crystal; symmetry; method; result
Co1 Pd1 Re6; No. 187; r²SCAN; site-resolved magnetic moment (Co) 0.41 Bohr magnetons
Cr1 Pd6 Rh1; No. 123; r²SCAN; "site-resolved magnetic moment (Cr) 3.42 Bohr magnetons; site-resolved magnetic moment (Rh) -1.08 Bohr magnetons"
F6 Mn1 Yb1; No. 2; r2SCAN+U; "site-resolved magnetic moment (Yb) -0.92 Bohr magnetons; site-resolved magnetic moment (Mn) 3.29 Bohr magnetons"
Hf3 Mn1 Se8; No. 166; r2SCAN+rVV10; site-resolved magnetic moment (Mn) 3.41 Bohr magnetons
Bi1 Co2 O6; No. 162; r2SCAN+U; "site-resolved magnetic moment (Co) 0.18 Bohr magnetons; site-resolved magnetic moment (O) 0.10 Bohr magnetons"
Cu1 Nb1 Rh1 Ru1; No. 47; r²SCAN; "site-resolved magnetic moment (Nb) -0.08 Bohr magnetons; site-resolved magnetic moment (Ru) 0.36 Bohr magnetons; site-resolved magnetic moment (Rh) 0.18 Bohr magnetons; site-resolved magnetic moment (Cu) 0.07 Bohr magnetons"
Cu1 Li1 Pu1 S3; No. 11; r²SCAN; "site-resolved magnetic moment (Cu) -0.13 Bohr magnetons; site-resolved magnetic moment (Pu) 4.18 Bohr magnetons"
CsAgMnTe3; P21/m; r2SCAN+rVV10; site-resolved magnetic moment (Mn) 3.79 Bohr magnetons
Fe1 Se2 V1; No. 115; r2SCAN+rVV10; "site-resolved magnetic moment (Fe) 2.83 Bohr magnetons; site-resolved magnetic moment (V) -1.61 Bohr magnetons; site-resolved magnetic moment (Se) 0.06 Bohr magnetons"
Fe3 Mo1 Pt12; No. 123; r²SCAN; site-resolved magnetic moment (Mo) 0.67 Bohr magnetons
Ni8 Rh2 Ru1; No. 12; r²SCAN; "site-resolved magnetic moment (Ru) 1.40 Bohr magnetons; site-resolved magnetic moment (Rh) 0.82 Bohr magnetons"
Rb2Ni3NpS6; Fmmm; r²SCAN; site-resolved magnetic moment (Np) 2.93 Bohr magnetons
O6 Pt1 Sr2 Zn1; No. 148; r²SCAN; "site-resolved magnetic moment (Pt) 0.59 Bohr magnetons; site-resolved magnetic moment (O) 0.19 Bohr magnetons"
As1 Fe2 Ni8; No. 12; r²SCAN; site-resolved magnetic moment (Fe) 3.09 Bohr magnetons
Cr1 Np1 Rb2 Se4; No. 10; r2SCAN+rVV10; "site-resolved magnetic moment (Cr) 3.22 Bohr magnetons; site-resolved magnetic moment (Np) 3.60 Bohr magnetons"
AmOI; P4/nmm; r2SCAN+rVV10; "site-resolved magnetic moment (Am) 5.43 Bohr magnetons; site-resolved magnetic moment (O) -0.07 Bohr magnetons"
La2Co2Te; P63/mmc; r²SCAN; "site-resolved magnetic moment (La) -0.17 Bohr magnetons; site-resolved magnetic moment (Co) 1.75 Bohr magnetons"
Ca1 Ir1 La2 O6; No. 14; r²SCAN; site-resolved magnetic moment (Ir) 0.49 Bohr magnetons
MnCmSe3; Cmcm; r²SCAN; "site-resolved magnetic moment (Mn) 3.99 Bohr magnetons; site-projected magnetic moment of curium 6.80 Bohr magnetons"
Cl4 H1 V1; No. 15; r2SCAN+U+rVV10; site-resolved magnetic moment (V) 1.76 Bohr magnetons
K5AmMo4O16; P2/m; r²SCAN; site-resolved magnetic moment (Am) 5.40 Bohr magnetons
C12H16CoN6O2S2; No. 2; r2SCAN+rVV10; site-resolved magnetic moment (Co) 2.59 Bohr magnetons
CeB4; P4/mbm; r²SCAN; site-resolved magnetic moment (Ce) 0.22 Bohr magnetons
LiNi4Cd; F-43m; r²SCAN; site-resolved magnetic moment (Ni) 0.48 Bohr magnetons